Simulation summary

compound & space group & system & functional & log10 of O's tracer diffusion coefficient (or its upper limit) at 1200 K with 2% of its sites empty, in dynamics under a potential corrected by DFT [cm²/s] & log ionic conductivity of O (or its upper limit) at 1200 K with 2% of its sites empty [log₁₀ of S/cm] \\
\hline
Ti$_{2}$YRbO$_{6}$ & #123 & element: O, temperature: 1200, vacancies: 2 & PET-MAD corrected by r2SCAN, by classical dynamics & -6.88 & -1.29 \\